formula	space group	theory	remark	result
Cs3PdO2	Pnnm	r2SCAN+rVV10	-	volume of the unit cell (Z = 2) 338.3 Å³; volume per atom 28.19 Å³
orthorhombic Nb3 Ni2 Ta1	Amm2, No. 38	PET-MAD-S 1.6 (machine-learned potential)	-	volume of the unit cell 186.1 Å³; number of formula units Z 2
tetragonal Al1 Hf4 Ni1	I422, No. 97	r²SCAN	-	volume of the unit cell (12 atoms) 226.6 Å³; volume per atom 18.88 Å³
YBiV2O8	I-4	r²SCAN	-	volume of the unit cell 294.0 Å³; number of atoms in the cell 24; volume per atom 12.25 Å³
tetragonal Mn4 Nb1 P2	P4₂/mnm, No. 136	r²SCAN	-	volume of the unit cell 162.9 Å³; number of atoms in the cell 14
tetragonal Au4 Ti1	I4/m, No. 87	EAM (force field)	-	volume of the unit cell 174.2 Å³; number of formula units Z 2; volume per atom 17.42 Å³
tetragonal Au1 Ni1 Rh1 Ta1	I4̄m2, No. 119	HSE12s	-	volume of the unit cell (Z = 2) 115.2 Å³; volume per atom 14.40 Å³
tetragonal perovskite cesium strontium chloride	-	TPSS	-	volume of the unit cell 369.1 Å³; number of formula units Z 2
Ga5BP6	Cm	PET-MAD-S 1.6 (machine-learned potential)	-	volume of the unit cell (Z = 2) 445.0 Å³
orthorhombic Ca1 O5 Zn4	Cmc2₁, No. 36	HSE06	-	volume of the unit cell (40 atoms) 512.8 Å³
tetragonal Ag1 Cu3 Ni2	P4/mmm, No. 123	GGA-PBEsol	-	volume of the unit cell 71.28 Å³; number of formula units Z 1
orthorhombic CsSnBr₃ (caesium tin bromide)	Cmcm, No. 63	r2SCAN+rVV10	-	volume of the unit cell 723.4 Å³; number of formula units Z 4
CdZnS2	P-4m2	PET-OMat-S+D3(BJ) (machine-learned potential)	-	volume of the unit cell 88.66 Å³; number of formula units Z 1
monoclinic Br4 Cu1 Hg1 K1	P2₁/m, No. 11	r2SCAN+rVV10	-	volume of the unit cell 397.2 Å³; number of formula units Z 2
monoclinic Al4 In2 S3 Se3	Cm, No. 8	PET-OMat-S+D3(BJ) (machine-learned potential)	-	volume of the unit cell 595.2 Å³; number of formula units Z 2
hexagonal Na1 Nb1 Se2	P6₃/mmc, No. 194	GGA-PBEsol	-	volume of the unit cell (8 atoms) 159.8 Å³; volume per atom 19.97 Å³
monoclinic Cu5 Ge2 S7	C2, No. 5	r²SCAN	-	volume of the unit cell (28 atoms) 506.5 Å³
tetragonal Au1 Ca1 Pb1 Zn2	I4mm, No. 107	rMS-RPBEl	-	volume of the unit cell (10 atoms) 226.3 Å³
AsCl3	R-3	HSE06+D3	-	volume of the unit cell (hexagonal axes) 826.3 Å³; number of atoms in the cell 24; volume per atom 34.43 Å³
tetragonal Mn1 Pt1	P4/mmm, No. 123	GGA-PBEsol	doubtful: the run may have ended in a false, metastable or unconverged electronic or spin state	volume of the unit cell (2 atoms) 27.79 Å³; volume per atom 13.90 Å³
Al4N3P	R3m	PET-OMat-S (machine-learned potential)	-	volume of the unit cell (hexagonal axes, 24 atoms) 302.8 Å³
Tl2Ti2O5	C2/m	r²SCAN	-	volume of the unit cell (Z = 2) 291.8 Å³
rhombohedral Mo1 N2 Y1	R3̄m, No. 166	r²SCAN	-	volume of the unit cell (hexagonal axes, 12 atoms) 142.0 Å³
monoclinic Ge1 Si1 Ti1	P2/c, No. 13	GGA-PBEsol	-	volume of the unit cell (Z = 4) 176.0 Å³
Cu9Hg2Ge	P4/mmm	HSE06	-	volume of the unit cell (12 atoms) 164.8 Å³
cubic C3 Gd2 O9	I2₁3, No. 199	r²SCAN	-	volume of the unit cell (Z = 4) 785.1 Å³
orthorhombic C1 Ge1 Si2	Pmm2, No. 25	GGA-PBEsol	-	volume of the unit cell 61.46 Å³; number of formula units Z 1; volume per atom 15.37 Å³
monoclinic Ag3 Au4 In2	C2/m, No. 12	PET-MAD-S 1.6 (machine-learned potential)	-	volume of the unit cell 332.8 Å³; number of atoms in the cell 18
orthorhombic ScGe (scandium monogermanide)	Cmcm, No. 63	MACE-MPA-0 (machine-learned potential)	-	volume of the unit cell (8 atoms) 153.9 Å³; volume per atom 19.24 Å³
tetragonal ordered GaAs₀.₈Sb₀.₂	I4̄m2, No. 119	GGA-PBEsol	-	volume of the unit cell 475.7 Å³; number of atoms in the cell 20
rhombohedral SbAs (antimony arsenide)	R3̄m, No. 166	rev-vdW-DF2	-	volume of the unit cell (hexagonal axes) 334.6 Å³; number of formula units Z 6
CoNi3Si4	Pm	GFN1-xTB (tight binding)	doubtful: it relaxed to a cell whose proportions differ from the given one's by over 8%	volume of the unit cell 106.4 Å³; number of atoms in the cell 8; volume per atom 13.30 Å³